First-principles data

[an independent-particle absorption spectrum (r²SCAN, shifted to HSE06's gap)] TeSe₅ in C2, no. 5: computed height of the onset of absorption above the band gap = 0.05 eV, birefringence at 589 nm = 1.755, refractive index at 589 nm = 5.25
[an independent-particle absorption spectrum (r²SCAN, shifted to HSE06's gap)] Ta₂CaO₆ in P-31m, no. 162, gap: HSE06, wavelength: 589, thickness: 500: computed height of the onset of absorption above the band gap = 0.05 eV, refractive index at 589 nm = 2.02, birefringence at 589 nm = 0.146
[an independent-particle absorption spectrum (r²SCAN, shifted to HSE06's gap)] KCuHfS3 in Cmcm, gap: HSE06, wavelength: 589, thickness: 500: computed height of the onset of absorption above the band gap = 0.07 eV, refractive index at 589 nm = 2.77, birefringence at 589 nm = 0.511
[an independent-particle absorption spectrum (r²SCAN, shifted to HSE06's gap)] wurtzite-derived Zn₂PN₃: computed height of the onset of absorption above the band gap = 0.90 eV, birefringence at 589 nm = 0.006, refractive index at 589 nm = 2.18
[an independent-particle absorption spectrum (r²SCAN, shifted to HSE06's gap)] Na5CuSb2 in Pmma: computed height of the onset of absorption above the band gap = 0.13 eV, birefringence at 589 nm = 0.651, refractive index at 589 nm = 3.64